amorphous Zn0.6Y0.4O1.2 on monolayer WS2 by r²SCAN with hybrid band edges (remark: a learned potential made the glass; this method failed its lab check) => conduction band discontinuity (barrier for electrons) 1.341 eV, valence band discontinuity (barrier for holes) 0.764 eV
tetragonal Cu₄Sr₂GeP₃ (P4̄m2) by DFT (r2SCAN) => ε1 at 633 nm 1.1, ε″(633 nm) 6.2
monoclinic Sr₂PdGe₂ (strontium palladium germanide) (C2/m) by DFT (r2SCAN) => ε1 at 633 nm 3.8, ε″(633 nm) 11
Ge, diffusion of interstitial O, diamond-cubic, charge state 0 by RPA+ on HSE06's orbitals (remark: At the highest saddle the closed shell isn't the lowest electronic state; HSE06's gap at that k-point is only 0.46 eV in one structure, and the RPA is unsure at small gaps; The program warned of gap_may_close) => migration energy barrier for 3D percolation 2.17 eV